La2O3 (P-3m1), Ga migration by the interstitial mechanism, hexagonal, charge +3 / DFT-HSE06 (remark: The lowest form's or the saddle's largest moves, in the smaller cell and then in HSE06, add up to over 0.8 Å, so HSE06's value is less sure) / (0 0 1) in-plane migration barrier 0.98 eV
Ba3In2O6 (I4/mmm), O migration by the interstitial mechanism, charge: -2, path: the easiest / r²SCAN on a learned potential's paths / barrier height for migration 0.98 eV
GaN (P63mc), Zr migration by the vacancy mechanism, wurtzite, on Ga's site, paired with a vacancy of Ga, charge -2 / DFT-HSE06 / migration barrier in all three dimensions 2.65 eV / energy of the highest saddle point for an impurity jump 0.70 eV
Ge1 O2, migration of the Ge vacancy, rutile, q = -4 / DFT-r2SCAN (remark: not checked against measurements) / Em (second-shortest jump, 3.43 Å) 3.07 eV
B1 N1, migration of the Na interstitial, zinc-blende, q = +1 / RPA+ on r²SCAN's orbitals (remark: this method missed its lab check) / migration energy for three-dimensional diffusion 2.06 eV
CdTe, Si migration by the interstitial mechanism, zinc-blende, charge +2 / DFT-HSE06 (remark: this method missed its lab check) / migration energy for three-dimensional diffusion 0.78 eV
Ga1 P1, migration of the N interstitial, q = 0, unpaired electrons: 1 / DFT-r2SCAN / migration barrier in all three dimensions 1.42 eV
N4 Si3 (P63/m, No. 176), diffusion of the S_N-V_N complex, β-phase, q = +2 / DFT-r2SCAN / migration barrier in all three dimensions 5.18 eV / energy of the highest saddle point for an impurity jump 5.18 eV
Al16 Pt7 Zr6 (Fm-3m, No. 225), migration of the Al interstitial, path: the easiest / r²SCAN on a learned potential's paths / barrier height for migration 6.28 eV
C1 Si1, diffusion of the S_Si-V_Si complex, 4H, q = -2 / DFT-r2SCAN (remark: this method missed its lab check) / activation energy for migration in the (0 0 1) plane 4.53 eV
SiO2, Br migration by the interstitial mechanism, α-quartz, charge +1 / CCSD(T) embedded in RPA+ (remark: this method missed its lab check) / E_mig for diffusion along [0 0 1] 0.44 eV
M-GdTaO4, migration of the Gd vacancy, ion charge: 3, path: the easiest / HSE06 on a learned potential's paths / barrier height for migration 3.11 eV